{"compound": "ZrSe2", "space_group": "P-3m1", "system": "temperature: 300, bands: hse06, carriers: electrons, doping: 19", "method": "AMSET without the carriers' screening of phonons (r2SCAN's bands fitted to HSE06's, with spin-orbit coupling)", "n-type carrier mobility at 300 K computed with AMSET [cm²/Vs]": 48, "AMSET electron mobility along the second-best axis at 300 K [cm²/Vs]": 60, "POP share of the total electron scattering rate at 300 K (pure crystal) [%]": 97, "1/τ_POP (electrons, pure crystal, 300 K) [per ps]": 77.1, "electron drift mobility μ computed using AMSET at a carrier density of 10¹⁹ cm⁻³ and 300 K [cm²/Vs]": 39, "electrical conductivity at an electron concentration of 10¹⁹ cm⁻³ and 300 K (AMSET) [S/cm]": 62}